Computed values

- tetragonal strontium vanadium cobalt phosphide SrVCoP₂ [No. 119]: r2SCAN bulk elastic modulus 81 GPa